NbI4 (Cmc21) / r2SCAN+rVV10 / density: 5.46 g/cc / formation energy ΔEcp relative to the most competing phases: 7 meV/atom / cohesive energy of the solid: 3.08 eV per atom; vs experimental value: density = 5.6 g/cm³ (orthorhombic, 298 K)
rhombohedral Cu4BaAs2 (R-3m, #166) / r²SCAN / density: 7.18 g/cc / formation energy ΔEcp relative to the most competing phases: 47 meV/atom / cohesive energy of the solid: 3.73 eV per atom / density of states at the Fermi level: 0.22 per eV per atom
cubic CrCs2Cl6 (Fm-3m, #225) / r2SCAN+rVV10 / density: 3.43 g/cc / formation energy ΔEcp relative to the most competing phases: 31 meV/atom / cohesive energy of the solid: 3.29 eV per atom
cubic Au2ScGd (Fm-3m, #225) / r²SCAN / density: 11.43 g/cc / formation energy ΔEcp relative to the most competing phases: 64 meV/atom / cohesive energy of the solid: 4.53 eV per atom / density of states at the Fermi level: 0.54 per eV per atom
monoclinic GaUGe (Cc, #9) / r²SCAN / density: 9.78 g/cc / formation energy ΔEcp relative to the most competing phases: 54 meV/atom / cohesive energy of the solid: 4.44 eV per atom / density of states at the Fermi level: 0.16 per eV per atom
tetragonal BiIn2Sr4Ba (I4/mcm, #140) / r2SCAN+rVV10 / density: 4.99 g/cc / formation energy ΔEcp relative to the most competing phases: 29 meV/atom / cohesive energy of the solid: 2.89 eV per atom / density of states at the Fermi level: 0.63 per eV per atom
Cs2RaSrI6 (P21/c) / r2SCAN+rVV10 / density: 4.34 g/cc / formation energy ΔEcp relative to the most competing phases: 44 meV/atom / cohesive energy of the solid: 3.28 eV per atom
cubic Rh2HfLi (Fm-3m, #225) / PBEsol / density: 11.14 g/cc / density of states at the Fermi level: 0.44 per eV per atom
orthorhombic IrCa2O4 (Pbam, #55) / r²SCAN / density: 6.43 g/cc / formation energy ΔEcp relative to the most competing phases: 27 meV/atom / cohesive energy of the solid: 5.50 eV per atom / density of states at the Fermi level: 0.23 per eV per atom
Tl3TaSe4 (I-43m) / PBE / density: 7.02 g/cc / formation energy ΔEcp relative to the most competing phases: -62 meV/atom / cohesive energy of the solid: 3.68 eV per atom
orthorhombic PbGeTeS (Pmn2_1, #31) / PBE / density: 6.52 g/cc / formation energy ΔEcp relative to the most competing phases: 37 meV/atom / cohesive energy of the solid: 3.34 eV per atom
triclinic Ga6P7H3 (P1, #1) / r²SCAN / density: 3.65 g/cc / formation energy ΔEcp relative to the most competing phases: 38 meV/atom / cohesive energy of the solid: 3.35 eV per atom